DFT results

gold calcium antimonide (Au4CaSb2) in R-3m by MS-PBEl → unit-cell volume (hexagonal axes) 477.3 Å³, number of atoms in the cell 21, volume per atom 22.73 Å³
Na2BiSbO4 in C2 by PBE → unit-cell volume (Z = 2) 257.2 Å³
Ag-Au-Sn compound AgAuSn in F-43m by PBEsol → unit-cell volume 261.1 Å³, number of atoms in the cell 12
ZrTaCN in P3m1 by PBE → unit-cell volume 46.68 Å³, number of formula units Z 1
TiZrNTe2 in R3m by PBE+D3(BJ) → unit-cell volume (hexagonal axes) 289.6 Å³, number of atoms in the cell 15
Y-Co-Ga compound YCoGa in Pnma by PBEsol → unit-cell volume 204.6 Å³, number of atoms in the cell 12, volume per atom 17.05 Å³
MnNiTe2 in P-3m1 by PBEsol → unit-cell volume 76.25 Å³, number of atoms in the cell 4
MgIr2Pb2 in Pmmn by PET-MAD-S 1.6 (machine-learned potential) → unit-cell volume (Z = 2) 203.5 Å³